Simulation summary

When Ag₂H₆N₂IBr [Pm] is calculated with TM, the volume of the conventional unit cell (12 atoms) is 170.3 Å³ and the volume per atom is 14.19 Å³.
We ran DFT (r2SCAN) on TaW3 [Pm-3n] and found that its unit-cell volume (8 atoms) is 133.4 Å³.
We ran MACE-MPA-0 (machine-learned potential) on Ba₂SnPbO₆ [C2/m] and found that its volume of the unit cell (Z = 2) is 310.4 Å³.
When Y₆Ge₂RuS₁₄ [P3] is calculated with r2SCANh, the cell volume V is 482.5 Å³ and the number of formula units Z is 1.